First-principles data

Task: estimate the r2SCAN result for Ca2PuO4 in Pbam.
Answer: magnetic moment 0.00 μB per atom

Task: estimate the PBEsol result for L12 Au3Cu ([111] axis strained uniaxially by -3%).
Answer: lowest optical phonon frequency at Γ (imaginary shown as negative) 81.39 cm-1

Task: estimate the r2SCAN result for SrMg3In9 in C2/m.
Answer: mean Bader atomic volume of strontium 22.5 Å^3, mean Bader atomic volume of magnesium 8.0 Å^3 and mean Bader atomic volume of indium 32.1 Å^3

Q: What does r2SCAN give for Cu2ZrSi in Cmcm?
A: The average Cu Bader charge is -0.49 e, the average Zr Bader charge is 1.61 e and the average Si Bader charge is -0.63 e.

Q: What does r2SCAN give for Ba2AuZn5 in Cmcm?
A: The DOS at EF is 0.53 per eV per atom.

Q: What does r2SCAN give for V5CrMn4 in P4/mmm?
A: The reflection dip wavelength λ_dip is 610 nm and the R at the reflectance dip is 47 %.

Q: What does r2SCAN give for Hf2Zr2SO5 in P1 (remark: doubtful: the cell and its end members may not have kept one structure)?
A: The ΔE_mix vs. C2/m HfZrS3 and C2/m HfZrO3 is 16.35 meV/atom.

Task: estimate the r2SCAN result for SrMg2P2 in P-3m1.
Answer: theoretical direct band gap 2.62 eV

Q: What does r2SCAN give for HgAl2Se2Te2 in C2?
A: The atomic volume is 29.6 Å3/atom.

Task: estimate the r2SCAN+rVV10 result for a film of Cu3Al(001) on Bi2Te2S(0001).
Answer: shortest nearest-neighbor distance across the interface 2.62 angstrom

Task: estimate the r2SCAN result for CaRhTeO6 in P312.
Answer: stiffness coefficient c11 254 GPa, stiffness coefficient c12 118 GPa, stiffness coefficient c13 64.6 GPa, stiffness coefficient c33 115 GPa, stiffness coefficient c44 48.4 GPa and stiffness coefficient c15 -10.9 GPa

Task: estimate the r2SCAN+U result for CoGaAlO4 in P41.
Answer: 3d-projected electron count per Co site in the occupied bands 7.2, VBM-referenced center of mass of the occupied Co 3d partial DOS -2.33 eV, 4s-projected electron count per Ga site in the occupied bands 0.5, VBM-referenced center of mass of the occupied Ga 4s partial DOS -6.84 eV, 4p-projected electron count per Ga site in the occupied bands 0.8 and VBM-referenced center of mass of the occupied Ga 4p partial DOS -4.80 eV

Q: What does r2SCAN+rVV10 give for CaYbAt4 in P2/m?
A: The density is 6.85 g/cm3 and the E_form (SOC) is -1.358 eV/atom.

Task: estimate the MS-B86bl result for a silver dopant on a nickel site in Ir4Ni in R-3m (substitution level 1/7).
Answer: mean density of states in a window of roughly ±0.4 eV centred on EF 1.046 states/eV per atom

Q: What does r2SCAN+rVV10 give for TlNdS2 in R-3m?
A: The CBM effective mass is 0.86 m_e.

Q: What does r2SCAN give for Y2Mg3Au2 in C2/m?
A: The DOS at EF is 0.49 per eV per atom.